Computed values

O7Si2SrV in P2_1/m, In dopant on a vanadium site, 1 in 4 by r2SCAN+rVV10 -> calculated widest gap near the Fermi level 1.693 eV, calculated gap between filled and empty levels 0.000 eV
NpSn3 in Pm-3m by r²SCAN -> permittivity at 633 nm (ε1) -14, permittivity at 633 nm (ε2) 25
O6PuRa2Sn in Fm-3m by r²SCAN -> formation energy -2.84 eV/atom
Cu10SrY in Pmmm by r²SCAN -> absorption of a small sphere in water (400 to 700 nm) 27 μm²/μm³, absorption of a small sphere in water (700 to 1350 nm) 3.4 μm²/μm³